Calculated properties

r2SCAN run on hexagonal MoP finished: cell volume = 28.84 Å³, number of formula units Z = 1
GFN1-xTB (tight binding) run on Cu2ICl (P-4m2) finished: volume of the unit cell (4 atoms) = 100.2 Å³